Calculated properties

According to HSE06 hybrid DFT, InGaAs2 in Cm (remark: doubtful: it includes the strain energy of another functional's geometry) has an energy of mixing from InAs and GaAs in the P63mc structure of 11.58 meV/atom.